DFT results

formula & symmetry & case & theory & result \\
\hline
Ti2PdNiZn2In2 & P-4m2 & - & MACE-MPA-0 (machine-learned potential) & softest optical mode frequency at q = 0 (negative if unstable) -31.77 cm^-1 \\
AgMg$_2$Ga & No. 160 & - & r²SCAN & softest optical mode frequency at q = 0 (negative if unstable) 64.23 cm^-1 \\
Mg$_2$Cd$_2$Hg$_2$TeS$_5$ & No. 5 & ε_[010] = +3%, uniaxial & MACE-MPA-0 (machine-learned potential) & softest optical mode frequency at q = 0 (negative if unstable) 10.89 cm^-1 \\
Nb$_2$Pd & No. 69 & ε$_{biax}$ = +1% in the (100) plane, all other strains zero & HSE12s & softest optical mode frequency at q = 0 (negative if unstable) 74.23 cm^-1 \\
Ta$_3$Mn & No. 65 & - & HSE & softest optical mode frequency at q = 0 (negative if unstable) 77.99 cm^-1 \\
Al6P4SbAs & C222 & - & PET-OMAD-S (machine-learned potential) & softest optical mode frequency at q = 0 (negative if unstable) 83.82 cm^-1 \\
MoNiAl$_2$ & No. 225 & - & AM05 & softest optical mode frequency at q = 0 (negative if unstable) 186.9 cm^-1 \\
Au$_3$Ga$_2$ & No. 164 & - & PET-OMat-S (machine-learned potential) & softest optical mode frequency at q = 0 (negative if unstable) 28.67 cm^-1 \\
Sc$_4$GeO$_8$ & No. 12 & - & r²SCAN & softest optical mode frequency at q = 0 (negative if unstable) 105.3 cm^-1; mean electronic dielectric constant ε$_∞$ 4.079; isotropically averaged refractive index n(λ → ∞) 2.020 \\
ordered Mg$_{0.5}$Zn$_{0.5}$O & No. 141 & in the unit cell of MgNiO$_2$ & r²SCAN & softest optical mode frequency at q = 0 (negative if unstable) 169.8 cm^-1 \\
ordered AlOI$_{0.75}$Br$_{0.25}$ & No. 8 & in the unit cell of Sc$_4$O$_4$I$_3$Br & r2SCAN+D3(BJ) & softest optical mode frequency at q = 0 (negative if unstable) -195.8 cm^-1 \\
Sc$_4$In$_3$N$_7$ & No. 160 & ε_[0001] = -3%, uniaxial & r²SCAN & softest optical mode frequency at q = 0 (negative if unstable) 72.62 cm^-1; mean electronic dielectric constant ε$_∞$ 8.500; isotropically averaged refractive index n(λ → ∞) 2.916 \\
ordered MoSi$_{0.5}$Ge$_{1.5}$ & No. 38 & - & HSE & softest optical mode frequency at q = 0 (negative if unstable) 156.5 cm^-1 \\
TiNbCAs & P63mc & - & HSE & softest optical mode frequency at q = 0 (negative if unstable) 121.4 cm^-1 \\
ScNi4Ag & F-43m, no. 216 & with the lattice vectors of NdNi4Ag & GGA-PBEsol & softest optical mode frequency at q = 0 (negative if unstable) 112.2 cm^-1 \\
SnPt$_3$Ge$_2$ & No. 191 & in the unit cell of SnCo$_3$Ge$_2$ & GGA-PBEsol & softest optical mode frequency at q = 0 (negative if unstable) -101.1 cm^-1 \\
YAgSeS & No. 156 & -1% biaxial strain parallel to (0001) & r²SCAN & softest optical mode frequency at q = 0 (negative if unstable) 11.85 cm^-1; mean electronic dielectric constant ε$_∞$ 6.656; isotropically averaged refractive index n(λ → ∞) 2.580; signed birefringence (n$_ε$ − n$_ω$) 0.016 \\
Li$_2$CdSnBr$_6$ & No. 146 & +1.5% biaxial strain parallel to (10$\bar{1}$0) & r²SCAN & softest optical mode frequency at q = 0 (negative if unstable) 46.73 cm^-1 \\
Hf$_3$PtSe$_6$Te$_2$ & No. 10 & - & rVV10 & softest optical mode frequency at q = 0 (negative if unstable) -76.52 cm^-1 \\
WPtAg & No. 129 & -1.2% biaxial strain parallel to (001) & r²SCAN & softest optical mode frequency at q = 0 (negative if unstable) 43.59 cm^-1 \\
1T-NbSe$_2$ & No. 164 & - & rVV10 & softest optical mode frequency at q = 0 (negative if unstable) 139.9 cm^-1 \\
ordered Hf$_{0.5}$Zr$_{0.5}$GeO$_4$ & No. 119 & +1.6% biaxial strain parallel to (100) & r²SCAN & softest optical mode frequency at q = 0 (negative if unstable) 130.2 cm^-1; average lattice thermal conductivity at 300 K 8.871 W/m·K; basal-plane (⊥ c) lattice thermal conductivity at T = 300 K 8.618 W/m·K; c-axis lattice thermal conductivity at 300 K 9.377 W/m·K; average lattice thermal conductivity of the isotopically pure crystal at 300 K 8.940 W/m·K \\
LaCu$_2$Au & No. 123 & in the unit cell of LaPd$_2$Au & r²SCAN & softest optical mode frequency at q = 0 (negative if unstable) -94.90 cm^-1 \\
NbWSi$_2$C$_4$ & No. 156 & - & HSE & softest optical mode frequency at q = 0 (negative if unstable) 84.43 cm^-1 \\
TiNH & F-43m & on the lattice of ZrNH & PBEsol+U & softest optical mode frequency at q = 0 (negative if unstable) -157.2 cm^-1 \\
VWGe & P-62m & - & GGA-PBEsol & softest optical mode frequency at q = 0 (negative if unstable) 74.83 cm^-1; ρ$_{ab}$ (phonon-limited, 300 K) 214.6 μΩ-cm; 300 K lattice-scattering resistivity along c 88.66 μΩ-cm; electron-phonon interaction constant lambda 0.697; mean free path of electrons at 300 K 1.590 nm \\
RuB & P-6m2 & - & PET-OMAD-S (machine-learned potential) & softest optical mode frequency at q = 0 (negative if unstable) 566.2 cm^-1 \\
ZnInGe$_3$ & No. 8 & - & r²SCAN & softest optical mode frequency at q = 0 (negative if unstable) 22.48 cm^-1 \\
Sr$_2$AlNbO$_6$ & No. 225 & - & GGA-PBEsol & softest optical mode frequency at q = 0 (negative if unstable) -52.06 cm^-1 \\
antiperovskite Sr$_3$PbO & No. 221 & -1% biaxial strain parallel to (110) & PET-OMAD-S (machine-learned potential) & softest optical mode frequency at q = 0 (negative if unstable) 69.81 cm^-1 \\
Ta$_4$CuAg$_2$ & No. 65 & - & r²SCAN & softest optical mode frequency at q = 0 (negative if unstable) 68.45 cm^-1 \\
MgSiSe$_3$ & No. 15 & - & SevenNet-l3i5 (machine-learned potential) & softest optical mode frequency at q = 0 (negative if unstable) 46.24 cm^-1 \\